First-principles data

AM05 gives RbTaP2O8 (C2/m, No. 12) a cell volume of 389.0 Å³ and a number of atoms in the cell of 24.
r2SCAN gives Ruddlesden–Popper Sr3Ti2O7 a volume of the unit cell (24 atoms) of 309.8 Å³.
r2SCAN+D3(BJ)-ATM predicts that K2TaNbO6 (Pm, No. 6) has a unit cell volume of 127.6 Å³, a number of formula units Z of 1 and a volume per atom of 12.76 Å³.
r2SCAN gives RbCu3S2 (P-3m1, No. 164) a cell volume (Z = 1) of 149.9 Å³.
r2SCAN gives BeCu2Cl4 (I-42m, No. 121) a volume of the conventional unit cell of 280.8 Å³ and a number of atoms in the cell of 14.
PBE gives ordered Hg0.8Cd0.2Se0.2Te0.8 (I-4, No. 82) a unit cell volume of 706.1 Å³ and a number of atoms in the cell of 20.
r2SCAN+rVV10 gives As2Se3 (P-3m1) a volume of the conventional unit cell of 116.8 Å³ and a number of atoms in the cell of 5.
PET-OMat-S (machine-learned potential) predicts that hcp Mg (P63/mmc, No. 194) has a volume of the unit cell (2 atoms) of 45.34 Å³.
r2SCAN gives Ba2ZnO2Te (P4/mmm) a unit cell volume (Z = 1) of 133.4 Å³.
B3LYP predicts that K2Mo3O10 (C2/c, No. 15) has a cell volume (Z = 4) of 1072 Å³.
rev-vdW-DF2 gives SrSiSn3 (Fmm2, No. 42) a unit cell volume (20 atoms) of 588.9 Å³.
PET-OMat-S (machine-learned potential) gives CrHfN2 (P4/mmm) a unit cell volume of 42.37 Å³ and a number of atoms in the cell of 4.
r2SCAN predicts that RbCdInBr6 (P312, No. 149) has a conventional cell volume (9 atoms) of 331.9 Å³ and a volume per atom of 36.88 Å³.
r2SCAN predicts that AgPdSn (Amm2) has a unit-cell volume (6 atoms) of 110.9 Å³.
PBEsol gives Ta3B2 (P4/mbm, No. 127) a volume of the unit cell of 123.8 Å³ and a number of atoms in the cell of 10.
r2SCAN+rVV10 predicts that TiPtSi (P-62m) has a volume of the conventional unit cell (9 atoms) of 132.7 Å³.
r2SCAN predicts that LaAs2 (P21/c, No. 14) has a unit-cell volume (Z = 4) of 305.6 Å³.
r2SCAN gives V4Si9 (C222, No. 21) a cell volume (Z = 4) of 671.8 Å³.
MACE-MPA-0 (machine-learned potential) gives Ba2BiO6 (Fm-3m, No. 225) a cell volume (Z = 4) of 637.1 Å³.
r2SCAN+D4 gives S8O (Pca21) a volume of the conventional unit cell (36 atoms) of 852.1 Å³.
r2SCAN predicts that Zr3AlB (Pm-3m, No. 221) has a unit-cell volume of 98.13 Å³, a number of atoms in the cell of 5 and a volume per atom of 19.63 Å³.
PBEsol predicts that Rb2Na2ZrS3Se (P1) has a volume of the unit cell of 314.2 Å³, a number of atoms in the cell of 9 and a volume per atom of 34.91 Å³.
r2SCAN+D4 gives GeS2-II a cell volume V (12 atoms) of 282.1 Å³.
r2SCAN predicts that Ca2ZnMoO6 (I4/m, No. 87) has a conventional cell volume (Z = 2) of 233.5 Å³.
r2SCAN gives La4GaPS2 (P2/m, No. 10) a conventional cell volume of 221.6 Å³ and a number of formula units Z of 1.
PBEsol predicts that Pt3Zn3Sn2 (Pmm2, No. 25) has a cell volume V (Z = 1) of 135.3 Å³.
r2SCAN gives LiSn2P3 (Cmc21, No. 36) a cell volume of 586.3 Å³, a number of formula units Z of 4 and a volume per atom of 24.43 Å³.
HSE06 predicts that PdCo2Sn4 (P-1, No. 2) has a volume of the unit cell (Z = 1) of 128.0 Å³.
r2SCANh gives TlCu16Ga7B8S32 (P-4, No. 81) a unit cell volume (64 atoms) of 1053 Å³.
PET-OMat-S (machine-learned potential) predicts that Hg3SeTe2 (C222) has a volume of the unit cell (12 atoms) of 371.7 Å³.
r2SCAN+rVV10 gives Co2HfTaTe2 (R3m, No. 160) a unit-cell volume (hexagonal axes, Z = 3) of 391.1 Å³.
r2SCAN predicts that B1 CdO has a unit cell volume (Z = 4) of 104.2 Å³.